DFT results

Q: What does r2SCAN+rVV10 give for monoclinic La4MnCl5 (space group C2/m, monoclinic)?
A: The spontaneous magnetization is 0.080 T and the spin polarization of the density of states at the Fermi level is 36 %.

Task: estimate the DFT (r2SCAN) result for monoclinic Ca7Pb6La2Ge6Si3O34 (space group Pm, monoclinic).
Answer: enthalpy of formation -2.52 eV/atom